| Compound | Symmetry | Case | Theory | Remark | Result |
|---|---|---|---|---|---|
| Ga3InP2Sb2 | Pm | under uniaxial strain of -3% in the [100] direction | DFT (r2SCAN) | - | frequency of the lowest Γ-point optical mode (negative values denote imaginary frequencies) 17.39 1/cm |
| As3ScSe6 | R3m | - | HSE06+D3(BJ) | - | frequency of the lowest Γ-point optical mode (negative values denote imaginary frequencies) 17.68 1/cm |
| TiMoGeSi3 | C2 | - | PET-OMat-S (machine-learned potential) | - | frequency of the lowest Γ-point optical mode (negative values denote imaginary frequencies) 151.2 1/cm |
| CHf3Pb | Cmcm | - | DFT-PBEsol | - | frequency of the lowest Γ-point optical mode (negative values denote imaginary frequencies) 71.12 1/cm |
| CuGeSr | P63/mmc | - | DFT (r2SCAN) | - | frequency of the lowest Γ-point optical mode (negative values denote imaginary frequencies) 69.13 1/cm |
| CsF5KORbTi | Imm2 | - | DFT (r2SCAN) | - | frequency of the lowest Γ-point optical mode (negative values denote imaginary frequencies) -70.00 1/cm |
| F6MnMo | R-3 | - | DFT (r2SCAN) | doubtful: the run may have ended in a false, metastable or unconverged electronic or spin state | frequency of the lowest Γ-point optical mode (negative values denote imaginary frequencies) -826.3 1/cm |
| CNb2 | P-3m1 | +2.4% biaxial (10-10) strain at constant perpendicular cell length | DFT-PBEsol | - | frequency of the lowest Γ-point optical mode (negative values denote imaginary frequencies) 145.0 1/cm |
| CN2VW2 | C2 | under 5 GPa | PET-OMAD-S (machine-learned potential) | - | frequency of the lowest Γ-point optical mode (negative values denote imaginary frequencies) 223.0 1/cm |
| KIrS2 | P-3m1 | - | PET-MAD-S 1.6 (machine-learned potential) | - | frequency of the lowest Γ-point optical mode (negative values denote imaginary frequencies) 92.67 1/cm |
| B2 AlRh | - | under uniaxial strain of +2% in the [110] direction | DFT (r2SCAN) | - | frequency of the lowest Γ-point optical mode (negative values denote imaginary frequencies) 265.9 1/cm |
| CoAuCu | P3m1 | +3% biaxial strain in the (11-20) plane | EAM (force field) | - | frequency of the lowest Γ-point optical mode (negative values denote imaginary frequencies) 60.20 1/cm |
| AsCd2O6Y | R3 | - | DFT-PBEsol | - | frequency of the lowest Γ-point optical mode (negative values denote imaginary frequencies) 79.68 1/cm; average ε∞ 4.800; static refractive index n(0) averaged over directions 2.191; birefringence Δn (ne − no) -0.059 |
| MgS4Te2Zn5 | Cm | - | DFT-PBEsol | - | frequency of the lowest Γ-point optical mode (negative values denote imaginary frequencies) 42.17 1/cm |
| InLuMg2Y2 | P-3m1 | +1.5% biaxial (0001) strain at constant perpendicular cell length | hybrid DFT (HSE06) | - | frequency of the lowest Γ-point optical mode (negative values denote imaginary frequencies) 75.89 1/cm |
| TeAsI | P63mc | - | rVV10 | - | frequency of the lowest Γ-point optical mode (negative values denote imaginary frequencies) 22.18 1/cm |
| Mg2CdZn2S5 | I-4m2 | - | MACE-MPA-0 (machine-learned potential) | - | frequency of the lowest Γ-point optical mode (negative values denote imaginary frequencies) 44.47 1/cm |
| Al4S2SiSn | I-4 | - | DFT (r2SCAN) | - | frequency of the lowest Γ-point optical mode (negative values denote imaginary frequencies) 98.16 1/cm; average ε∞ 9.883; static refractive index n(0) averaged over directions 3.144 |
| CuHfMo | P4/nmm | - | PET-OMat-S (machine-learned potential) | - | frequency of the lowest Γ-point optical mode (negative values denote imaginary frequencies) 75.44 1/cm |
| P2ScSi2Zr | P4mm | - | DFT-PBEsol | - | frequency of the lowest Γ-point optical mode (negative values denote imaginary frequencies) 85.64 1/cm |
| Al5AsGaN5 | Cm | - | PET-OMAD-S (machine-learned potential) | - | frequency of the lowest Γ-point optical mode (negative values denote imaginary frequencies) 108.1 1/cm |
| In3Al2GaSb6 | P31m | +0.75% biaxial strain in the (0001) plane | DFT-PBEsol | - | frequency of the lowest Γ-point optical mode (negative values denote imaginary frequencies) 33.59 1/cm |
| Cd2MgS3 | P3m1 | biaxial ε∥ = +3.6%, (0001) plane | DFT-PBEsol | - | frequency of the lowest Γ-point optical mode (negative values denote imaginary frequencies) 39.82 1/cm; isotropic average of the lattice thermal conductivity tensor at 300 K 10.13 W/mK; lattice thermal conductivity perpendicular to the c axis at 300 K 11.60 W/mK; phonon thermal conductivity along the c-axis at 300 K 7.204 W/mK; mean phonon thermal conductivity κph at 300 K, excluding phonon-isotope scattering 10.44 W/mK |
| Ag5Sr | P6/mmm | lattice fixed to that of SrMg5 | DFT (r2SCAN) | - | frequency of the lowest Γ-point optical mode (negative values denote imaginary frequencies) 27.08 1/cm |
| In2ZrF6 | P-3m1 | -3.6% biaxial strain in the (0001) plane | rVV10 | - | frequency of the lowest Γ-point optical mode (negative values denote imaginary frequencies) 15.06 1/cm |
| Nb7Ta | I4/mmm | - | GFN1-xTB (tight binding) | - | frequency of the lowest Γ-point optical mode (negative values denote imaginary frequencies) 93.72 1/cm |
| NaRb2TlF6 | R-3 | -1.5% biaxial strain in the (0001) plane | DFT-PBEsol | - | frequency of the lowest Γ-point optical mode (negative values denote imaginary frequencies) -37.84 1/cm; average ε∞ 2.319; static refractive index n(0) averaged over directions 1.523; birefringence Δn (ne − no) -0.001 |
| Al3Np | Pm-3m | under uniaxial strain of +1.5% in the [110] direction | SevenNet-0 (machine-learned potential) | not the ground state | frequency of the lowest Γ-point optical mode (negative values denote imaginary frequencies) 86.83 1/cm |
| Al2STe2 | Imm2 | - | PET-OMat-S (machine-learned potential) | - | frequency of the lowest Γ-point optical mode (negative values denote imaginary frequencies) 72.59 1/cm |
| RhScSi | P-62m | - | SevenNet-l3i5 (machine-learned potential) | - | frequency of the lowest Γ-point optical mode (negative values denote imaginary frequencies) 77.05 1/cm |
| S5SeZr3 | R3 | - | PET-OMat-S+D3(BJ) (machine-learned potential) | - | frequency of the lowest Γ-point optical mode (negative values denote imaginary frequencies) 65.27 1/cm |
| Ta8Si3Ge | P422 | - | MACE-MPA-0 (machine-learned potential) | - | frequency of the lowest Γ-point optical mode (negative values denote imaginary frequencies) 80.59 1/cm |